{"compound": "magnesium manganese titanium oxide MgMnTi2O6", "space_group": "R3", "method": "r²SCAN+U", "dNN(Ti–O) [Å]": 1.88, "dNN(Mg–O) [Å]": 2.06, "dNN(Mn–O) [Å]": 2.10}
{"compound": "potassium promethium actinium sulfide K3PmAc2S6", "space_group": "C2/m", "method": "r²SCAN+rVV10", "dNN(Pm–S) [Å]": 2.85, "dNN(Ac–S) [Å]": 2.97, "dNN(K–S) [Å]": 3.19}
{"compound": "Mg2TiRh2", "space_group": "Cmmm", "method": "r2SCAN", "dNN(Ti–Rh) [Å]": 2.62, "dNN(Mg–Rh) [Å]": 2.73}
{"compound": "iron tantalum sulfide Fe3Ta2S8", "space_group": "Pbam", "method": "r2SCAN", "dNN(Fe–S) [Å]": 2.25, "dNN(Ta–S) [Å]": 2.43}
{"compound": "Pd6PtAu intermetallic", "space_group": "C2/m", "method": "r2SCAN", "dNN(Pd–Pt) [Å]": 2.75, "Pd–Pd nearest-neighbor distance [Å]": 2.76, "dNN(Pd–Au) [Å]": 2.79}
{"compound": "NaCrF6", "space_group": "Pnma", "method": "r²SCAN+U", "dNN(Cr–F) [Å]": 1.71, "dNN(Na–F) [Å]": 2.30}
{"compound": "rubidium lithium manganese iodide RbLiMnI4", "space_group": "I-4", "method": "r²SCAN+U+rVV10", "dNN(Li–I) [Å]": 2.73, "dNN(Mn–I) [Å]": 2.76, "dNN(Rb–I) [Å]": 3.59}
{"compound": "PtCu2Zn", "space_group": "I-4m2", "method": "r2SCAN", "Cu–Cu nearest-neighbor distance [Å]": 2.62, "dNN(Pt–Cu) [Å]": 2.62, "dNN(Pt–Zn) [Å]": 2.62}
{"compound": "potassium gallium uranium chloride KGa2UCl8", "space_group": "P2/m", "method": "r²SCAN+rVV10", "dNN(U–Cl) [Å]": 2.50, "dNN(Ga–Cl) [Å]": 2.58, "dNN(K–Cl) [Å]": 3.06}
{"compound": "strontium calcium aluminum phosphide Sr2CaAl2P4", "space_group": "C2/m", "method": "r2SCAN", "dNN(Al–P) [Å]": 2.29, "dNN(Ca–P) [Å]": 2.86, "dNN(Sr–P) [Å]": 3.12}
{"compound": "MoO3", "space_group": "Pna21", "method": "r2SCAN", "dNN(Mo–O) [Å]": 1.73}
{"compound": "C9H10", "space_group": "P21/c", "method": "r²SCAN+rVV10", "dNN(C–H) [Å]": 1.08, "C–C nearest-neighbor distance [Å]": 1.34}
{"compound": "CaZn2(O2)(PO4)2", "space_group": "Pbcn", "method": "r2SCAN", "O–O nearest-neighbor distance [Å]": 1.20, "dNN(P–O) [Å]": 1.52, "dNN(Zn–O) [Å]": 1.92, "dNN(Ca–O) [Å]": 2.26}
{"compound": "zirconium gallium carbide Zr10Ga6C", "space_group": "P-31m", "method": "r2SCAN", "dNN(Zr–C) [Å]": 2.34, "dNN(Zr–Ga) [Å]": 2.80, "Zr–Zr nearest-neighbor distance [Å]": 2.87}
{"compound": "scandium oxide ScO", "space_group": "Pmmn", "method": "r2SCAN", "dNN(Sc–O) [Å]": 2.06}
{"compound": "Ti2MnFeIr2Ga2", "space_group": "P-4m2", "method": "r2SCAN", "dNN(Ti–Fe) [Å]": 2.58, "dNN(Ti–Ir) [Å]": 2.58, "dNN(Fe–Ga) [Å]": 2.61, "dNN(Ir–Ga) [Å]": 2.61, "dNN(Mn–Ga) [Å]": 2.66}
{"compound": "rubidium strontium chromium oxide RbSrCrO4", "space_group": "P2_1/m", "method": "r²SCAN+U", "dNN(Cr–O) [Å]": 1.69, "dNN(Sr–O) [Å]": 2.51, "dNN(Rb–O) [Å]": 2.96}
{"compound": "K2TeClF5", "space_group": "P2_1/c", "method": "r2SCAN", "dNN(Te–F) [Å]": 1.91, "dNN(K–F) [Å]": 2.64, "dNN(K–Cl) [Å]": 3.08}
{"compound": "YbGa2 intermetallic", "space_group": "P6_3/mmc", "method": "r2SCAN", "Ga–Ga nearest-neighbor distance [Å]": 2.61, "dNN(Yb–Ga) [Å]": 2.96}
{"compound": "Ce8CoGa3 intermetallic", "space_group": "P6_3mc", "method": "r2SCAN", "dNN(Ce–Co) [Å]": 2.11, "dNN(Ce–Ga) [Å]": 3.02, "Ce–Ce nearest-neighbor distance [Å]": 3.03}
{"compound": "PbOsCl6", "space_group": "C2/c", "method": "r²SCAN+rVV10", "dNN(Os–Cl) [Å]": 2.30, "dNN(Pb–Cl) [Å]": 2.97}
{"compound": "ZrFeCoGa", "space_group": "F-43m", "method": "r2SCAN", "dNN(Fe–Ga) [Å]": 2.64, "dNN(Zr–Co) [Å]": 2.64}
{"compound": "uranium cobalt boride U3Co7B2", "space_group": "P6_3/mmc", "method": "r2SCAN", "dNN(Co–B) [Å]": 2.00, "Co–Co nearest-neighbor distance [Å]": 2.45, "dNN(U–Co) [Å]": 2.85}
{"compound": "A-site-ordered perovskite YCu3Mn4O12", "space_group": "Im-3", "method": "r²SCAN+U", "dNN(Mn–O) [Å]": 1.92, "dNN(Cu–O) [Å]": 1.96, "dNN(Y–O) [Å]": 2.52}
{"compound": "copper iron palladium oxide Cu2Fe3PdO8", "space_group": "R-3m", "method": "r²SCAN+U", "dNN(Cu–O) [Å]": 1.98, "dNN(Fe–O) [Å]": 2.01, "dNN(Pd–O) [Å]": 2.04}
{"compound": "TiMnPd14 intermetallic", "space_group": "P4/mmm", "method": "r2SCAN", "dNN(Ti–Pd) [Å]": 2.71, "Pd–Pd nearest-neighbor distance [Å]": 2.72, "dNN(Mn–Pd) [Å]": 2.74}
{"compound": "strontium scandium indium oxide SrScIn4O8", "space_group": "R3m", "method": "r2SCAN", "dNN(Sc–O) [Å]": 2.07, "dNN(In–O) [Å]": 2.17, "dNN(Sr–O) [Å]": 2.33}
{"compound": "ScCoRuIn intermetallic", "space_group": "F-43m", "method": "r2SCAN", "dNN(Ru–In) [Å]": 2.75, "dNN(Sc–Co) [Å]": 2.75}
{"compound": "lithium gadolinium antimonide Li3GdSb2", "space_group": "P-3m1", "method": "r2SCAN", "dNN(Li–Sb) [Å]": 2.73, "Li–Li nearest-neighbor distance [Å]": 2.83, "dNN(Gd–Sb) [Å]": 3.19}
{"compound": "tetragonal spinel CuRh2O4", "method": "r2SCAN", "dNN(Cu–O) [Å]": 2.00, "dNN(Rh–O) [Å]": 2.04}
{"compound": "thorium magnesium silicide ThMgSi2", "space_group": "I4_1/amd", "method": "r2SCAN", "Si–Si nearest-neighbor distance [Å]": 2.35, "dNN(Mg–Si) [Å]": 2.77, "dNN(Th–Si) [Å]": 3.08}
{"compound": "potassium strontium lead bromide K2SrPbBr6", "space_group": "P2_1/c", "method": "r²SCAN+rVV10", "dNN(Pb–Br) [Å]": 3.01, "dNN(Sr–Br) [Å]": 3.02, "dNN(K–Br) [Å]": 3.25}